First-principles data

r2SCAN meta-GGA gives cadmium calcium oxide (Cd<sub>3</sub>CaO<sub>4</sub>) (Cmmm) a unit cell volume of 213.1 Å³ and a number of formula units Z of 2.
r2SCAN meta-GGA gives the Rh-In compound RhIn<sub>5</sub> (I4/mcm) a cell volume of 540.7 Å³ and a number of atoms in the cell of 24.
MACE-MPA-0 (machine-learned potential) predicts that the Mg-In-Ga compound Mg<sub>6</sub>In<sub>2</sub>Ga (Immm) has a cell volume of 404.3 Å³, a number of formula units Z of 2 and a volume per atom of 22.46 Å³.
PET-OMat-S (machine-learned potential) gives the Li-Ag-In compound Li<sub>2</sub>AgIn (F-43m) a unit-cell volume (Z = 4) of 286.6 Å³.
r2SCAN meta-GGA predicts that Nb4MoSb4 (I4/m) has a cell volume of 382.5 Å³ and a number of formula units Z of 2.
r2SCAN meta-GGA gives magnesium hafnium titanium nitride (Mg<sub>3</sub>HfTi<sub>2</sub>N<sub>6</sub>) (C2/m) a volume of the conventional unit cell of 246.5 Å³ and a number of atoms in the cell of 24.
GFN1-xTB (tight binding) predicts that W<sub>3</sub>S<sub>5</sub>Te (Cm) (remark: doubtful: it relaxed to a cell whose proportions differ from the given one's by over 8%) has a volume of the conventional unit cell of 315.6 Å³ and a number of atoms in the cell of 18.
MS2 gives ScAgZn2 (F-43m) a unit cell volume (Z = 4) of 262.4 Å³.
PET-MAD-S 1.6 (machine-learned potential) gives calcium magnesium fluoride (Ca<sub>2</sub>MgF<sub>6</sub>) (I4/mmm) a unit cell volume (18 atoms) of 219.8 Å³.
DFT-LDA gives HFeSe<sub>2</sub> (Cmcm) (remark: doubtful) a volume of the conventional unit cell (Z = 4) of 252.2 Å³ and a volume per atom of 15.76 Å³.
r2SCAN meta-GGA predicts that Ti<sub>7</sub>GeV<sub>16</sub>O<sub>56</sub> (R-3) has a volume of the conventional unit cell (hexagonal axes) of 3684 Å³, a number of formula units Z of 3 and a volume per atom of 15.35 Å³.
r2SCAN meta-GGA gives post-perovskite MgGeO<sub>3</sub> a volume of the conventional unit cell of 181.8 Å³ and a number of formula units Z of 4.
r²SCAN+U predicts that manganese iron fluoride (Mn<sub>2</sub>FeF<sub>6</sub>) (P-1) has a cell volume V of 230.2 Å³ and a number of formula units Z of 2.
r2SCAN meta-GGA predicts that TiTaN2 (R-3m) has a unit cell volume (hexagonal axes) of 120.8 Å³, a number of formula units Z of 3 and a volume per atom of 10.07 Å³.
r2SCAN meta-GGA predicts that the Ta-Ru-Cu compound TaRu<sub>2</sub>Cu (Fm-3m) has a cell volume (16 atoms) of 226.5 Å³.
r2SCAN meta-GGA predicts that lithium tantalum boride (LiTaB<sub>3</sub>) (R-3m) has a conventional cell volume (hexagonal axes, 30 atoms) of 310.5 Å³.